1. I<sub>6</sub>In<sub>2</sub>Pt in R-3: r2SCAN+rVV10 unit cell volume (hexagonal axes) 974.2 Å³, number of formula units Z 3
2. AsF<sub>2</sub>Ni<sub>4</sub>O<sub>8</sub>P in P2<sub>1</sub>/c: r2SCAN+U unit cell volume (64 atoms) 711.0 Å³, volume per atom 11.11 Å³
3. CMoSi<sub>2</sub>WY<sub>2</sub> in Cm: SOGGA11 unit-cell volume 252.0 Å³, number of formula units Z 2, volume per atom 18.00 Å³
4. GaHfPdRh in I-4m2: DFT (r2SCAN) volume of the conventional unit cell (Z = 2) 124.9 Å³
5. Au<sub>2</sub>MoPt<sub>2</sub> in P-3m1: EAM (force field) unit cell volume (Z = 1) 80.08 Å³
6. BeLiP in P4/nmm: DFT-PBEsol conventional cell volume (6 atoms) 76.35 Å³
7. B<sub>8</sub>Nb<sub>7</sub>O<sub>32</sub>Tc in I-42m: r2SCANh unit cell volume (Z = 2) 843.8 Å³, volume per atom 8.790 Å³
8. RbCu2NbTe4 in Ama2: r2SCAN+rVV10 volume of the conventional unit cell 986.9 Å³, number of atoms in the cell 32, volume per atom 30.84 Å³
9. AcNiO<sub>4</sub>Sr in I4mm: r2SCAN+U cell volume V 190.5 Å³, number of formula units Z 2, volume per atom 13.61 Å³
10. GaSc₄PS₂ in P2/m: PET-OMat-S (machine-learned potential) conventional cell volume 150.9 Å³, number of formula units Z 1
11. Ag2HgSnSe2S2 in C2: r2SCAN+rVV10 unit-cell volume 413.6 Å³, number of formula units Z 2
12. ZrTi2SnSe8 in P2: r2SCAN+D3(BJ) cell volume V 288.8 Å³, number of atoms in the cell 12